First-principles data

Crystal & Space group & Functional & Lowest optical phonon at the zone centre (negative if imaginary) [cm⁻¹] \\
\hline
InNbCu4 & F-43m & HSE06 & 91.31 \\
Zr3PdAl3Ge2 & P-62m & PET-OMat-S (machine-learned potential) & 78.31 \\